Fe₃AlGe in R-3m, (10-11)-oriented surface, FeAl termination above Ge by r²SCAN → outward displacement of the outermost Fe atoms relative to the slab centre -0.44 Å, outward displacement of the outermost Al atoms relative to the slab centre -0.26 Å
niobium ditelluride in Fmm2 by r2SCAN+rVV10 → bare conduction-electron plasma energy E_p 1.56 eV, smallest eigenvalue of the unscreened plasma frequency tensor 0.95 eV, ħω of the lowest plasmon 6.86 eV, interband transition threshold 0.56 eV, solar absorptance of an opaque sample 63 %, visible light transmittance of a 10 nm film 37 %
Sr₂Ru₄Ge₂AsP in Amm2, under biaxial strain of +1% in the (100) plane by r²SCAN → frequency of the lowest Γ-point optical mode (negative values denote imaginary frequencies) 104.5 cm⁻¹
Bi₇Ta₃O₁₈ in P1, Cl incorporated on the O sublattice, 1a (0.12, 0.51, 0.43) by r2SCAN with HSE06 band edges → zero-phonon line for hole capture in charge state 0 3.02 eV, structural relaxation energy after a defect of charge 0 captures a hole 1.23 eV, mean energy of the phonons coupled to hole capture by a centre of charge 0 40 meV, Huang–Rhys factor S (lower bound, hole capture, q = 0) 31.1, classical NMP hole-capture barrier (initial charge state 0) 0.64 eV, photoluminescence peak energy for radiative recombination of a valence-band hole with the defect in charge state 0 1.78 eV
K₄NaAg₃O₄ in I-42m by r²SCAN → enthalpy of formation -0.76 eV per atom
As₄O₇ in P-1 by DD-r2SCANH → theoretical smallest direct gap 4.980 eV
ScAgIn in P-62m by r²SCAN → occupation n_5p per In atom 2.7, DOS-weighted average of E − E_F over occupied In 5p states -2.76 eV
Re3Pt in Pm-3m by PBEsol+SOC → mean density of states in a window of roughly ±0.2 eV centred on E_F 0.850 states/eV per atom